r2SCAN meta-GGA predicts that monoclinic Hf$_2$V$_4$Cu$_3$C$_3$ [No. 15] has an electronic DOS at the Fermi energy of 0.68 per eV per atom.

r2SCAN meta-GGA predicts that rhombohedral MgMnSc$_4$S$_8$ [No. 160] has an rms vibrational amplitude of magnesium along a single axis at T = 298 K of 0.103 Å, an rms vibrational amplitude of manganese along a single axis at T = 298 K of 0.117 Å, an rms vibrational amplitude of scandium along a single axis at T = 298 K of 0.098 Å and an rms vibrational amplitude of sulfur along a single axis at T = 298 K of 0.099 Å.

r2SCAN meta-GGA gives Cs3KZn2Sn2 [Pm] a stiffness matrix element C$_{44}$ of 12.0 GPa, a stiffness matrix element C$_{55}$ of 6.9 GPa, a stiffness matrix element C$_{66}$ of 4.4 GPa, a stiffness matrix element C$_{15}$ of -3.6 GPa, a stiffness matrix element C$_{25}$ of 3.1 GPa and a stiffness matrix element C$_{35}$ of 1.5 GPa.

r2SCAN with HSE06 band edges gives a $\mathrm{Ni_{Ca}}$ center in trigonal SrCa$_2$O$_3$ [No. 164] a number of unpaired electrons (q = +2) of 0.00, a number of unpaired electrons (q = +1) of 1, a number of unpaired electrons (q = 0) of 2, a number of unpaired electrons (q = -1) of 1 and a number of unpaired electrons (q = -2) of 0.00.

r2SCAN+rVV10 predicts that tetragonal Cs$_2$HgO$_2$ [No. 139] has a stiffness matrix element C$_{11}$ of 33.2 GPa, a stiffness matrix element C$_{12}$ of 21.5 GPa, a stiffness matrix element C$_{13}$ of 24.4 GPa, a stiffness matrix element C$_{33}$ of 60.8 GPa, a stiffness matrix element C$_{44}$ of 8.1 GPa and a stiffness matrix element C$_{66}$ of 19.5 GPa.

r2SCAN meta-GGA predicts that orthorhombic Na$_3$Ti$_2$O$_2$(PO$_4$)$_2$F [No. 42] has an electron effective mass of 4.00 m₀.

r2SCAN+rVV10 predicts that monoclinic Cu$_3$(SeO$_3$)$_2$F$_2$ [No. 12] (remark: elastically unstable) has a stiffness matrix element C$_{44}$ of 4.0 GPa, a stiffness matrix element C$_{55}$ of 37.5 GPa, a stiffness matrix element C$_{66}$ of -8.0 GPa, a stiffness matrix element C$_{15}$ of -14.1 GPa, a stiffness matrix element C$_{25}$ of -2.5 GPa and a stiffness matrix element C$_{35}$ of -10.5 GPa.

PBEsol+DMFT gives monoclinic Mo$_3$S$_4$Se$_2$ [No. 8] (keeping the Hf$_3$S$_4$Se$_2$ lattice) a largest lasting magnetic moment of any d shell in the paramagnetic regime of 0.736 μ_B, a max. instantaneous d moment of 1.946 μ_B and a quasiparticle mass renormalization of 1.453.

r2SCAN meta-GGA predicts that tetragonal Co$_8$Al [No. 139] has an electron occupation of the 3d subshell per cobalt atom of 7.8, a band center ε_3d − E$_F$ of occupied Co states of -2.84 eV, an electron occupation of the 3p subshell per aluminum atom of 2.7 and a band center ε_3p − E$_F$ of occupied Al states of -4.34 eV.

r2SCAN meta-GGA gives tetragonal Pt$_{12}$AgIn$_3$ [No. 123] a ΔE$_f$ of -0.31 eV/atom.

r2SCAN + SOC gives monoclinic As$_4$S$_4$ [No. 15] a hole-band spin splitting of 0.00 meV, a valence-band spin-splitting coefficient α of 0.00 eV Å, a conduction-band spin splitting of 0.00 meV and a linear spin-splitting coefficient of the conduction band of 0.00 eV Å.

r2SCAN+rVV10 gives monoclinic CsLiYBr$_5$ [No. 15] a ΔE$_f$ of -2.01 eV/atom.

Measurements on SiO2 (C2/c) find a refractive index of 1.599 (coesite, monoclinic, at 589 nm). Measurements on SiO2 (amorphous) find an electronic permittivity of 2.25. DFT (PBEsol) predicts that coesite (SiO2) [C2/c] has a lowest q = 0 optical phonon frequency ν$_{opt}$ (minus sign if imaginary) of 75.86 cm-1, a one-third of the trace of the high-frequency dielectric tensor of 2.682 and an orientationally averaged refractive index in the long-wavelength limit of 1.637.

r2SCAN meta-GGA predicts that A15 Nb$_3$Sn has a net spin moment of 0.13 μB per atom.

PET-OMAD-S (machine-learned potential) gives Mg2Cd4AlGa [C2/m] (2 + 2 superlattice) a K$_0$ of 53 GPa.

r2SCAN+rVV10 gives tetragonal RuSe [No. 129] a mean interband ε″ (800–2500 nm) of 7.4.

HSE06 hybrid DFT predicts that a random alloy of Cd$_x$Pb$_{1-x}$Te (x = 0.879) [No. 216] (remark: The cell didn't keep the structure that is given, since its atoms moved up to 1.0 Å from their sites and it was strained by 4%, so its values are those of a distorted form) has a calculated band-gap energy of 1.57 eV.

r2SCAN meta-GGA gives monoclinic Sr$_2$Zn(OH)$_6$ [No. 14] a stiffness matrix element C$_{46}$ of -0.1 GPa.

r2SCAN+rVV10 shifted to the HSE06 gap predicts that triclinic C$_{11}$H$_9$F$_2$NO$_2$ [No. 2] has a refractive index in the long-wavelength limit of 1.80, a high-frequency dielectric constant of 3.24, a refractive index at 589 nm of 1.88, a long-wavelength refractive-index anisotropy of 0.557, a birefringence (λ = 589 nm) of 0.684 and a V$_d$ of 12.

r2SCAN+rVV10 gives a 6H SiC (0001)B/cubic HfO$_2$ (111) junction an interfacial work of separation of 2.62 J/m², a shortest film–substrate distance of 1.93 Å and an interface dipole potential step ΔV of 1.52 eV.

r2SCAN+rVV10 gives Imm2 Cu2GeTe3(010) on I-42d MgSiAs2(100) (remark: this method failed a lab check: work of separation) an interfacial work of separation of 0.76 J/m².

r2SCAN+U gives trigonal Rb$_3$BiNp$_2$O$_9$ [No. 164] a distance between the nearest neptunium and oxygen atoms of 2.02 Å, a distance between the nearest bismuth and oxygen atoms of 2.34 Å and a distance between the nearest rubidium and oxygen atoms of 3.04 Å.

r2SCAN+rVV10 gives monoclinic TlAlS$_2$ [No. 15] an E$_{hull}$ of 0.0 meV/atom, a cohesive energy (E$_{coh}$) of 4.11 eV/atom, a crystal density of 5.00 g cm⁻³ and a DFT+SOC formation energy of -1.003 eV/atom.

r2SCAN meta-GGA predicts that Fe3Co4Ge [P4/mmm] (remark: metallic, and in good metals electrons carry most of the heat) has a Pugh's ductility index (B/G) of 1.81, a compressional wave velocity of 6.38 km/s, a S-wave velocity V$_S$ of 3.60 km/s, a mean acoustic wave velocity of 4.00 km/s, a characteristic Debye temperature Θ of 527 K and a minimum lattice contribution to the thermal conductivity of 1.5 W/(m·K).